{"compound": "CuAu6Al", "space_group": "Cmmm", "method": "r2SCAN", "volume per atom [Å³ per atom]": 17}
{"compound": "Hf2TcRh", "space_group": "Fm-3m", "method": "r2SCAN", "enthalpy of formation [eV atom⁻¹]": -0.8}
{"compound": "Y3Ag3Zn8", "space_group": "Immm", "method": "r2SCAN", "optical dielectric constant (real part, 633 nm)": -11, "ε″(633 nm)": 16}
{"compound": "Y4AgIn3", "space_group": "P4/mmm", "method": "r2SCAN", "average Bader volume of Y [Å³]": 18.2, "average Bader volume of Ag [Å³]": 29.9, "average Bader volume of In [Å³]": 34.8}
{"compound": "Y4Si2O7S3", "space_group": "I41/amd", "system": "N substituting for S, 16f site at (0.35, 0, 0)", "method": "r²SCAN with HSE06 band edges", "ZPL energy for electron capture by the 0 charge state [eV]": 2.70, "Franck–Condon shift for electron capture at charge 0 [eV]": 0.98, "average phonon energy ⟨ħω⟩ for electron trapping at a defect of charge 0 [meV]": 35, "lower limit of the Huang-Rhys parameter for electron capture at q = 0": 28.2, "classical electron capture barrier ΔE_b (initial charge 0) [eV]": 0.75, "photoluminescence peak energy for radiative recombination of a conduction-band electron with the defect in charge state 0 [eV]": 1.71}
{"compound": "Mg4PtAu", "space_group": "R-3m", "method": "r2SCAN", "σ_abs/V for a small spherical nanoparticle in water at λ = 400–700 nm [μm²/μm³]": 18, "σ_abs/V for a small spherical nanoparticle in water at λ = 700–1350 nm [μm²/μm³]": 3.5}
{"compound": "BaIn2Se2S2", "space_group": "Cccm", "method": "r²SCAN+rVV10", "r.m.s. amplitude of vibration of barium parallel to the a axis at 298 K [Å]": 0.134, "b-axis RMS displacement of Ba at 298 K [Å]": 0.108, "u_rms of Ba along c at 298 K [Å]": 0.112, "r.m.s. amplitude of vibration of indium parallel to the a axis at 298 K [Å]": 0.093, "b-axis RMS displacement of In at 298 K [Å]": 0.134, "u_rms of In along c at 298 K [Å]": 0.132}
{"compound": "Sr3In2Sn2", "space_group": "Immm", "method": "r2SCAN", "elastic tensor component C44 [GPa]": 14.9, "elastic tensor component C55 [GPa]": 24.2, "elastic tensor component C66 [GPa]": 27.0}
{"compound": "LaAu5", "space_group": "F-43m", "method": "r2SCAN", "volume per atom [Å³ per atom]": 20}
{"compound": "BiGaO3", "space_group": "Pcca", "method": "HSE06 with spin-orbit coupling", "calculated band-gap energy [eV]": 2.9}
{"compound": "InGaSe3", "space_group": "Cc", "method": "r²SCAN+rVV10", "electron effective mass at 10° from [101] [mₑ]": 0.14, "electron effective mass at 10° from [10−1] [mₑ]": 0.18, "b-axis electron effective mass [mₑ]": 0.19}
{"compound": "MgZr2Rh3", "space_group": "P4/mmm", "method": "r2SCAN", "reflectivity at 450 nm [%]": 41, "reflectivity at 550 nm [%]": 41, "reflectivity at 633 nm [%]": 49, "reflectivity at 650 nm [%]": 50}
{"compound": "ordered In0.75Ga0.25Sb0.25As0.75", "space_group": "R3m", "method": "MACE-MPA-0 (machine-learned potential)", "shear modulus (VRH average) [GPa]": 21.30, "VRH Young's modulus [GPa]": 55.92, "elastic modulus C11 [GPa]": 84.88, "elastic modulus C12 [GPa]": 35.26, "elastic modulus C13 [GPa]": 29.19, "elastic modulus C33 [GPa]": 90.96}
{"compound": "Ru3Ir4Co", "space_group": "Amm2", "method": "r2SCAN", "longest Co bond length in the first coordination shell [Å]": 2.694}
{"compound": "AsTeSe2", "space_group": "P1", "method": "r2SCAN", "remark": "signs depend on the cell's orientation", "SHG coefficient d22 [pm/V]": 9.75, "SHG coefficient d32 [pm/V]": -9.02, "SHG coefficient d16 [pm/V]": 3.38, "SHG coefficient d13 [pm/V]": 0.73}
{"compound": "Na2(NH3)2B12H12", "space_group": "P-3m1", "system": "(10-10) surface, ending in H over H and NaN", "method": "r²SCAN+rVV10", "specific surface energy [J/m^2]": 0.1}